fluorite CdF2 (Fm-3m) / PBE+D3 / unit cell volume (12 atoms) 161.4 Å³
MnPd2Al2 (I4mm, no. 107) / r²SCAN / unit cell volume (Z = 2) 144.8 Å³
LiCa2Ge2 (C2/m, no. 12) / r²SCAN / unit cell volume (Z = 4) 458.8 Å³
LaLuO3 (Cm, no. 8) / r²SCAN / unit cell volume 446.4 Å³ / number of atoms in the cell 30